At the DFT-r2SCAN level, LiMgIn4 [I4/mcm] shows a volume of the conventional unit cell (Z = 4) of 563.5 Å³.

According to HSE06+D3, orthorhombic Rb₃Mg₂ZnAs₃ [Pmmn] has a volume of the unit cell (Z = 2) of 463.0 Å³ and a volume per atom of 25.72 Å³.

According to DFT-r2SCAN, rhombohedral AuGaO₂ [R3̄m] has a unit cell volume (hexagonal axes, 12 atoms) of 144.2 Å³.

At the HSEsol level, monoclinic In₃₂Te₃₁SeS₁₆ [Cm] shows a cell volume V of 5146 Å³ and a number of atoms in the cell of 160.

According to SevenNet-l3i5 (machine-learned potential), ScAl2Si [I4/mmm] has a cell volume V of 134.0 Å³, a number of formula units Z of 2 and a volume per atom of 16.76 Å³.

According to r2SCAN+rVV10, cubic LiAgTe [F4̄3m] has a cell volume V (12 atoms) of 282.5 Å³.

At the DFT-PBEsol level, Cs2BiOF5 [I4mm] shows a cell volume V of 405.2 Å³, a number of atoms in the cell of 18 and a volume per atom of 22.51 Å³.

According to DFT-PBEsol, cubic MgTiRuIr [F4̄3m] has a unit cell volume (16 atoms) of 229.2 Å³ and a volume per atom of 14.33 Å³.

At the r2SCAN-L level, rhombohedral NbSiC₂ [R3m] shows a unit-cell volume (hexagonal axes, Z = 3) of 147.8 Å³.

According to optPBE-vdW, cubic HfPd₃ [Pm3̄m] has a unit cell volume of 64.92 Å³ and a number of formula units Z of 1.

According to DFT-PBEsol, tetragonal CeCoGeH [P4/nmm] has a unit cell volume of 112.8 Å³, a number of formula units Z of 2 and a volume per atom of 14.11 Å³.

According to DFT-r2SCAN, NaY3Zr2C4 [R-3m] has a volume of the unit cell (hexagonal axes, Z = 3) of 570.0 Å³.

According to PET-OMAD-S (machine-learned potential), hexagonal ZrScZn₄ [P6₃mc] has a conventional cell volume (Z = 2) of 192.9 Å³.

According to DFT-PBEsol, monoclinic CdIn₂SnSb₄ [Cm] has a unit cell volume of 552.1 Å³, a number of atoms in the cell of 16 and a volume per atom of 34.51 Å³.

At the DFT-PBEsol level, trigonal YAlN₂ [P3m1] shows a unit-cell volume of 56.38 Å³, a number of formula units Z of 1 and a volume per atom of 14.09 Å³.

According to r2SCAN+rVV10, orthorhombic Cu₆InP₃ [Pmm2] has a conventional cell volume (20 atoms) of 303.6 Å³ and a volume per atom of 15.18 Å³.

At the DFT-HSE06 level, rhombohedral Ag₃NbS₃Se [R3m] shows a volume of the conventional unit cell (hexagonal axes) of 698.0 Å³, a number of atoms in the cell of 24 and a volume per atom of 29.08 Å³.

At the DFT-HSE06 level, monoclinic Sc₃Ga₄AlAs₈ [Pm] shows a volume of the unit cell of 401.9 Å³, a number of atoms in the cell of 16 and a volume per atom of 25.12 Å³.

According to MACE-MPA-0+D3(BJ) (machine-learned potential), Hf2Zr2S7Se [P3m1] has a unit-cell volume (12 atoms) of 266.0 Å³.

At the DFT-r2SCAN level, BaSiO3 [R-3m] shows a cell volume (hexagonal axes, 45 atoms) of 532.8 Å³ and a volume per atom of 11.84 Å³.

At the r2SCAN+rVV10 level, orthorhombic CuHg₂Te₃ [Imm2] shows a unit cell volume of 368.2 Å³ and a number of formula units Z of 2.

At the r2SCAN+SOC level, rhombohedral BaCuSn₂ [R3̄m] shows a cell volume V (hexagonal axes, Z = 3) of 336.4 Å³.

At the DFT-r2SCAN level, wurtzite aluminum antimonide [P6₃mc] shows a unit cell volume (4 atoms) of 117.8 Å³.

According to DFT-r2SCAN, hexagonal Co₂Ni₃Sb [P6₃/m] has a volume of the unit cell (Z = 6) of 485.6 Å³.